| Compound | Space group | Case | Functional | Remark | Result |
|---|---|---|---|---|---|
| Ba3Bi2Se6 | R-3m | no spin | r2SCAN meta-GGA | - | cell volume per atom 33.4 Å³/atom |
| ZrNb2Te6 | C2/m | - | r²SCAN+rVV10 | - | per-atom electron population of the occupied Te(5p) states 4.2; centroid of the occupied Te 5p PDOS (E_F = 0) -2.88 eV |
| AgZnIrF6 | P-31c | at 300 K | r2SCAN meta-GGA | - | frequency at 50% cumulative lattice thermal conductivity for 100 nm grains 43 cm-1; frequency at 90% cumulative lattice thermal conductivity for 100 nm grains 148 cm-1 |
| CsLiCdTe2 | I-4m2 | - | HSE06 hybrid DFT | - | total magnetic moment per atom 0.00 μB/atom |
| RbSc(SeO3)2 | P63mc | - | r2SCAN meta-GGA | - | total (electronic + ionic) dielectric constant 9.7 |
| In2Al2P3As | R3m | - | DFT (PBEsol) | - | formation energy -0.34 eV atom⁻¹ |
| SrCa5Pd6 | Immm | - | r2SCAN meta-GGA | - | elastic stiffness constant C11 87.0 GPa; elastic stiffness constant C12 49.6 GPa; elastic stiffness constant C13 37.8 GPa; elastic stiffness constant C22 77.2 GPa; elastic stiffness constant C23 48.0 GPa; elastic stiffness constant C33 88.0 GPa |
| MgMnRhPt | - | (110) film, about 9 Å thick, with Zn for the outermost Mg | HSE06 hybrid DFT | - | mean density of states in a window of roughly ±0.2 eV centred on E_F 0.225 states/eV per atom; spin polarization P close to the Fermi level -28.05 %; largest atomic spin magnetic moment 4.433 μB |
| Pa2Se4Cl | Ima2 | - | HSE06 hybrid DFT | - | max. abs. magnetic moment per Pa atom (within atomic spheres) 0.90 μB |
| Hf3Se4Te2 | C2/m | -3% biaxial strain in the (100) plane | rVV10 | - | cell volume per atom 27.3 Å³/atom |
| CeSb5 | C2/m | - | PBEsol+D4 | doubtful: it includes the strain energy of another functional's geometry | formation energy -0.31 eV atom⁻¹ |
| corundum (alumina) | - | complex of Ge replacing Al and Ti replacing Al | HSE06 hybrid DFT | - | total magnetic moment in charge state +2 0 μB; total magnetic moment in charge state +1 1 μB; total magnetic moment in charge state -1 1 μB; total magnetic moment in charge state -2 2 μB; total magnetic moment in charge state -4 2 μB |